At the MACE-MPA-0 (machine-learned potential) level, CoNbTaTi (space group F4̄3m) (with the lattice vectors of TiTaMoCo) shows a longitudinal wave speed cL in a polycrystal of 5.729 km/s, a transverse sound velocity vt of the polycrystalline aggregate of 2.445 km/s and a θD from elastic constants of 333.6 K.

At the PBEsol level, ordered SrMgAuSi₁.₅Ge₀.₅ (space group C2) shows a longitudinal wave speed cL in a polycrystal of 4.606 km/s, a transverse sound velocity vt of the polycrystalline aggregate of 2.713 km/s and a θD from elastic constants of 328.3 K.

At the MACE-MPA-0 (machine-learned potential) level, HfZr3O (space group Pm-3m) shows a longitudinal wave speed cL in a polycrystal of 4.851 km/s, a transverse sound velocity vt of the polycrystalline aggregate of 2.521 km/s and a θD from elastic constants of 316.1 K.

According to PBEsol, Al₂Ca₃GaLa₃Si₃ (space group C2) has a longitudinal wave speed cL in a polycrystal of 4.997 km/s, a transverse sound velocity vt of the polycrystalline aggregate of 2.899 km/s and a θD from elastic constants of 325.0 K.

At the PET-OMAD-S (machine-learned potential) level, Ta₂TiW (space group F4̄3m) shows a longitudinal wave speed cL in a polycrystal of 3.808 km/s, a transverse sound velocity vt of the polycrystalline aggregate of 1.368 km/s and a θD from elastic constants of 181.2 K.